DFT results

Formula & Space group & Theory & Result \\
\hline
VCoAl$_2$ & No. 123 & r2SCAN & number of electrons in occupied 3d states per V atom 4.0; normalized first moment of the occupied V 3d projected density of states about E$_F$ -1.60 eV; number of electrons in occupied 3d states per Co atom 8.1; normalized first moment of the occupied Co 3d projected density of states about E$_F$ -2.03 eV; number of electrons in occupied 3p states per Al atom 2.3; normalized first moment of the occupied Al 3p projected density of states about E$_F$ -3.98 eV \\
Zr$_2$TiIr$_2$In$_3$ & No. 38 & r2SCAN & number of electrons in occupied 5s states per In atom 1.1; normalized first moment of the occupied In 5s projected density of states about E$_F$ -6.31 eV; number of electrons in occupied 5p states per In atom 2.3; normalized first moment of the occupied In 5p projected density of states about E$_F$ -3.25 eV \\
ScCu$_2$Zn$_2$ & No. 11 & r2SCAN & number of electrons in occupied 3d states per Sc atom 2.1; normalized first moment of the occupied Sc 3d projected density of states about E$_F$ -2.02 eV; number of electrons in occupied 3d states per Cu atom 9.7; normalized first moment of the occupied Cu 3d projected density of states about E$_F$ -3.39 eV; number of electrons in occupied 3d states per Zn atom 10; normalized first moment of the occupied Zn 3d projected density of states about E$_F$ -7.33 eV \\
AgCuAl$_2$O$_4$ & No. 187 & r2SCAN & number of electrons in occupied 4d states per Ag atom 9.7; normalized first moment of the occupied Ag 4d projected density of states about the VBM -4.51 eV; number of electrons in occupied 3d states per Cu atom 9.6; normalized first moment of the occupied Cu 3d projected density of states about the VBM -1.66 eV; number of electrons in occupied 3p states per Al atom 0.7; normalized first moment of the occupied Al 3p projected density of states about the VBM -5.88 eV \\